Calculated properties

| crystal | symmetry | case | method | result |
|---|---|---|---|---|
| W3MoO8 | Cm | neutral tungsten vacancy (site 3 of 3), cell size N_atoms = 36 | PBEsol+DMFT | largest lasting moment of a d shell in the paramagnet 0.012 μB; largest instantaneous moment of a d shell 1.589 μB |
| film of tetragonal Cs2HgO2(001) on rhombohedral GeTe(11-20) | - | - | r2SCAN+rVV10 with HSE06 band edges | valence offset (film less substrate) -0.169 eV; conduction offset (film less substrate) 2.53 eV |